First-principles data

Ca2Cl2O (#72) by r2SCAN, averaged at 300 K, over all directions → mean hole effective mass mh* 3.84 m0